DFT results

r²SCAN+rVV10 run on MoO2(010) (P2_1/c) grown on TaTe4(100) (P4/mcc) finished: work per unit area to separate the interface into two free surfaces = 0.349 J/m2, minimum interfacial distance = 2.64 angstrom, junction contact potential = -0.0810 eV
DFT (r2SCAN) run on SrCuOSe (space group P63mc) finished: mean Sr Bader volume = 18.1 Å^3, mean Cu Bader volume = 14.0 Å^3, mean O Bader volume = 17.0 Å^3, mean Se Bader volume = 30.1 Å^3